Q: What does r2SCAN+rVV10 give for Ca6Sb3O2 in I4/mmm?
A: The colour parameter L* is 52, the CIE a* is -5, the b* value is -7 and the chroma in the CIE L*a*b* colour space is 9.

Task: estimate the r2SCAN result for cubic Ca₂ZnIn in Fm3̄m.
Answer: colour parameter L* 78, CIE a* 3, b* value -7 and chroma in the CIE L*a*b* colour space 8

Q: What does r2SCAN give for tetragonal Rh₂NbGa in I4/mmm?
A: The colour parameter L* is 78, the CIE a* is 1, the b* value is -2 and the chroma in the CIE L*a*b* colour space is 2.

Q: What does r2SCAN give for orthorhombic Ba₂InSi in Amm2?
A: The colour parameter L* is 71, the CIE a* is 2, the b* value is -3 and the chroma in the CIE L*a*b* colour space is 4.

Q: What does r2SCAN give for rhombohedral LaScSe₂ in R3m?
A: The colour parameter L* is 52, the CIE a* is 17, the b* value is 12 and the chroma in the CIE L*a*b* colour space is 20.

Q: What does r2SCAN give for monoclinic Ca₈Ag₂Al in C2/m?
A: The colour parameter L* is 86, the CIE a* is -3, the b* value is 6 and the chroma in the CIE L*a*b* colour space is 6.

Q: What does r2SCAN give for Y2NiSn6 in Cmmm?
A: The colour parameter L* is 80, the CIE a* is 2, the b* value is 3 and the chroma in the CIE L*a*b* colour space is 4.

Q: What does r2SCAN give for Mg3Pt2Ga in Ibam?
A: The colour parameter L* is 87, the CIE a* is -1, the b* value is 4 and the chroma in the CIE L*a*b* colour space is 4.

Task: estimate the r2SCAN result for orthorhombic Pt₂MnSi in Cmcm.
Answer: colour parameter L* 75, CIE a* 0.00, b* value 0.00 and chroma in the CIE L*a*b* colour space 0.00

Q: What does r2SCAN give for La3Pt2Zn2Si4 in Immm?
A: The colour parameter L* is 75, the CIE a* is -4, the b* value is 0.00 and the chroma in the CIE L*a*b* colour space is 4.

Task: estimate the r2SCAN result for tetragonal MgPd₁₂Ag₃ in P4/mmm.
Answer: colour parameter L* 83, CIE a* 1, b* value 3 and chroma in the CIE L*a*b* colour space 3

Q: What does r2SCAN give for orthorhombic Ir₄Au₂B₃ in Amm2?
A: The colour parameter L* is 76, the CIE a* is -2, the b* value is 1 and the chroma in the CIE L*a*b* colour space is 2.